DFT-PBEsol gives monoclinic Co$_{2}$Pt$_{2}$SiGe$_{3}$ in No. 6 a unit cell volume of 112.6 Å³ and a number of atoms in the cell of 8.
DFT-r2SCAN predicts that monoclinic ZnMgSi$_{2}$As$_{4}$ in No. 7 has a unit cell volume of 360.0 Å³ and a number of formula units Z of 2.
DFT-r2SCAN gives hexagonal Pb$_{5}$Pd$_{6}$Li$_{7}$ in No. 189 a unit cell volume (18 atoms) of 326.5 Å³.
DFT-r2SCAN gives monoclinic NbTaZnO$_{6}$ in No. 8 a unit cell volume of 414.0 Å³, a number of formula units Z of 4 and a volume per atom of 11.50 Å³.
DFT-r2SCAN predicts that tetragonal Pb$_{2}$Co in No. 140 has a unit cell volume (Z = 4) of 247.8 Å³ and a volume per atom of 20.65 Å³.
r2SCAN+U predicts that tetragonal V$_{2}$La$_{2}$Sr$_{5}$O$_{11}$ in No. 139 has a unit cell volume of 597.2 Å³, a number of atoms in the cell of 40 and a volume per atom of 14.93 Å³.
Stillinger-Weber (force field) gives beta-HgS a unit cell volume (Z = 4) of 201.0 Å³ and a volume per atom of 25.13 Å³.
Stillinger-Weber (force field) gives orthorhombic Zn$_{2}$Cd$_{2}$STe$_{3}$ in No. 25 a unit cell volume of 229.3 Å³ and a number of formula units Z of 1.
optB88-vdW gives 4H-Ag in No. 194 a unit cell volume (4 atoms) of 73.06 Å³.
r2SCAN+rVV10 predicts that ThMoSi in P4/nmm has a unit cell volume (Z = 2) of 125.9 Å³ and a volume per atom of 20.99 Å³.
r2SCAN+rVV10 gives Zn5Te4S in I-4 a unit cell volume of 523.8 Å³, a number of formula units Z of 2 and a volume per atom of 26.19 Å³.
DFT-r2SCAN predicts that NbC8 in P6/mmm has a unit cell volume (Z = 1) of 84.42 Å³.
DFT-r2SCAN predicts that cubic Ge$_{2}$HfTiO$_{6}$ in No. 225 has a unit cell volume of 496.4 Å³ and a number of formula units Z of 4.
DFT (LDA) predicts that AuCuSn2 in Pnnm has a unit cell volume of 159.5 Å³ and a number of atoms in the cell of 8.
PET-MAD-S 1.6 (machine-learned potential) gives HfTiGe2O8 in Pmmm a unit cell volume of 125.2 Å³ and a number of formula units Z of 1.
DFT (LDA) predicts that trigonal ZrSSe in No. 156 has a unit cell volume of 67.12 Å³ and a number of formula units Z of 1.
DFT-r2SCAN predicts that CaNi5Sn in Pnma has a unit cell volume (28 atoms) of 393.4 Å³.
DFT-PBE predicts that tetragonal Fe$_{3}$Na$_{4}$As$_{4}$ in No. 111 has a unit cell volume of 220.2 Å³ and a number of atoms in the cell of 11.
DFT-PBE predicts that tetragonal FeCr$_{2}$Ti$_{2}$Sb$_{2}$ in No. 87 has a unit cell volume of 475.4 Å³ and a number of atoms in the cell of 28.
optB86b-vdW predicts that tetragonal MnPt in No. 123 (remark: doubtful: the run may have ended in a false, metastable or unconverged electronic or spin state) has a unit cell volume (2 atoms) of 28.46 Å³.
DFT-r2SCAN predicts that hexagonal CrMg$_{3}$N$_{3}$ in No. 194 has a unit cell volume (Z = 2) of 176.7 Å³.
DFT-r2SCAN gives Al3Mo8N16 in R-3m a unit cell volume (hexagonal axes) of 767.9 Å³ and a number of formula units Z of 3.
r2SCAN+rVV10 predicts that rhombohedral InNb$_{6}$Zr in No. 166 has a unit cell volume (hexagonal axes) of 449.0 Å³ and a number of atoms in the cell of 24.
DFT-PBEsol predicts that monoclinic Pd$_{2}$Rb$_{4}$As$_{3}$P in No. 6 has a unit cell volume (10 atoms) of 294.2 Å³.
DFT (LDA) gives orthorhombic P in No. 67 (remark: doubtful: it relaxed to a cell whose proportions differ from the given one's by over 8%) a unit cell volume of 64.99 Å³, a number of atoms in the cell of 4 and a volume per atom of 16.25 Å³.
DFT-PBEsol predicts that cubic Al$_{12}$Cd$_{4}$Mg$_{13}$ in No. 217 has a unit cell volume (Z = 2) of 1148 Å³ and a volume per atom of 19.80 Å³.
PET-OMat-S (machine-learned potential) predicts that cubic Al$_{3}$HfCo$_{4}$ in No. 229 has a unit cell volume of 203.3 Å³ and a number of formula units Z of 2.
PET-OMAD-S (machine-learned potential) gives tetragonal Ag$_{2}$YBa in No. 123 a unit cell volume (4 atoms) of 108.2 Å³ and a volume per atom of 27.04 Å³.
DFT-r2SCAN predicts that monoclinic Ni$_{4}$CoBa$_{2}$Si$_{4}$ in No. 12 has a unit cell volume of 401.5 Å³, a number of atoms in the cell of 22 and a volume per atom of 18.25 Å³.
DFT-PBEsol gives rhombohedral Zr$_{3}$N$_{2}$ in No. 160 a unit cell volume (hexagonal axes) of 212.9 Å³ and a number of atoms in the cell of 15.
DFT-PBEsol predicts that Ta2MoPt in P4/mmm has a unit cell volume (Z = 1) of 65.44 Å³.
DFT-r2SCAN predicts that tetragonal GaFe$_{6}$Si in No. 123 has a unit cell volume of 93.92 Å³ and a number of atoms in the cell of 8.